{"compound": "AuCu", "space_group": "C2/m", "method": "r²SCAN", "ħω_p [eV]": 7.72, "rms band velocity at the Fermi level [×10⁵ m/s]": 11.4, "product of resistivity and mean free path [×10⁻¹⁶ Ω m²]": 9.69, "minimum plasma frequency [eV]": 6.89, "largest principal value of ωp [eV]": 8.31, "figure of merit ρλ along the optimal transport axis [×10⁻¹⁶ Ω m²]": 8.52}
{"compound": "a-O0.6Al0.4", "system": "Ga dopant on an Al site (Ga_Al)", "method": "HSE", "remark": "this method failed its lab check; a learned potential made the glass; often metastable", "standard deviation over sites of the 0/-1 transition level above the valence band edge [eV]": 0.36}